formula, symmetry, functional, remark, result, expt.
tetragonal ZrPtGe2, No. 129, vdW-DF3-opt1, -, average DOS within approximately ±0.2 eV of the Fermi level 0.502 states/eV per atom, -
Rb6HgS4, P63mc, r2SCAN+SOC, -, magnitude of the valence-band spin splitting 15 meV; valence-band spin-splitting coefficient α 0.13 eV Å; conduction-band spin splitting 0.00 meV, -
Zr6Sn2O, P4/mnc, r2SCAN, "metallic, and in good metals electrons carry most of the heat", "B/G ratio 4.84; vl 4.63 km/s; transverse wave speed cT 1.86 km/s; average elastic wave velocity vm 2.11 km/s; Debye temperature 231 K; κL,min 0.63 W/m-K", -
Cu3SbSe4, I-42m, r2SCAN, -, ΔEf -0.24 eV per atom, "formation enthalpy = -178.6 kJ/mol (298 K, EMF)"